First-principles data

We ran PBEsol on InLuO8W2 (P-3m1) and found that its unit cell volume (12 atoms) is 224.5 Å³.

When AlIn2GaN2As2 (P2) is calculated with MACE-MPA-0 (machine-learned potential), the unit cell volume is 150.8 Å³ and the number of formula units Z is 1.

When Cd5S5SeZn (Cm) is calculated with Stillinger-Weber (force field), the unit cell volume is 586.2 Å³, the number of atoms in the cell is 24 and the volume per atom is 24.43 Å³.

When tantalum(V) oxide (C2/m) is calculated with r2SCAN, the unit cell volume is 888.3 Å³, the number of formula units Z is 10 and the volume per atom is 12.69 Å³.

We ran r2SCAN on thiogallate-type cadmium aluminum sulfide and found that its unit cell volume is 318.4 Å³, its number of atoms in the cell is 14 and its volume per atom is 22.74 Å³.

We ran r²SCAN+SOC on InLa2Rh2 (P4/mbm) and found that its unit cell volume (Z = 2) is 233.9 Å³.

We ran r2SCAN on 2H-zinc(II) sulfide and found that its unit cell volume (4 atoms) is 78.28 Å³.

We ran r2SCAN on Na6O4Ra (P4_2/nmc) and found that its unit cell volume (22 atoms) is 371.8 Å³.